Crystal; Space group; Case; Method; Remark; Result
Hf2(PO4)2(SO4); Cc; -; r2SCAN; signs depend on the cell's orientation; "nonlinear optical coefficient d32 0.43 pm/V; nonlinear optical coefficient d31 -0.40 pm/V; nonlinear optical coefficient d11 -0.24 pm/V; nonlinear optical coefficient d13 0.18 pm/V; nonlinear optical coefficient d12 -0.09 pm/V; nonlinear optical coefficient d33 0.00 pm/V"
Ti5In2Al; No. 139; -; r2SCAN; -; "stiffness coefficient c11 141 GPa; stiffness coefficient c12 112 GPa; stiffness coefficient c13 67.4 GPa; stiffness coefficient c33 169 GPa; stiffness coefficient c44 84.9 GPa; stiffness coefficient c66 88.4 GPa"
Na2MnIn2O6; No. 12; -; HSE06; -; calculated bandgap 3.7 eV
(11-20)-oriented ordered Ga0.5Al0.5F3 surface; No. 148; terminated by 2 F over F; r2SCAN; -; F surface-atom displacement along the outward normal, referenced to the slab center 0.33 Å
Ba3Sn5; No. 63; -; anisotropic Eliashberg theory in r²SCAN; -; anisotropic Eliashberg Tc (r2SCAN) 0.7 K
MgCrO3; No. 2; -; r²SCAN + spin-orbit coupling; -; net spin magnetization 0.48 T
Zr2Te3F2; No. 2; -; r²SCAN+rVV10; -; calculated bandgap 0.0 eV
ZnMo2O7; No. 4; Li substituting for Zn (Li_Zn); r²SCAN with HSE06 band edges; -; PL band width W(300 K) for electron capture by the 0 state 0.84 eV
Nb2TaVGe2; Immm; -; HSE06; -; density of electronic states g(E) within roughly 0.2 eV on either side of the Fermi level 0.446 states/eV per atom
SrSnSe2; No. 14; Sn-119 Moessbauer spectrometry; r²SCAN+rVV10; -; "Sn isomer shift δ (vs. CaSnO3 or SnO2) 3.24 mm/s; Mössbauer quadrupole splitting of tin 0.91 mm/s; electric field gradient Vzz at Sn -10.9 ×10²¹ V/m²; η of the EFG at Sn 0.23"
MoP4O12; No. 2; -; r²SCAN+U; -; "density-of-states mass of conduction electrons 24 m₀; Nc at 300 K 3e+21 cm^-3; ΔE to next CB (same spin) 1.12 eV; DOS effective mass m*_DOS (holes) 23 m₀; valence band effective density of states Nv at 300 K 2.7e+21 cm^-3; separation of the two highest valence bands in the VBM spin channel 0.28 eV"
HfFe6Si6; No. 191; -; r2SCAN; -; "shortest Fe–Si bond length 2.41 Å; shortest Si–Si distance 2.41 Å; shortest Hf–Si bond length 2.71 Å"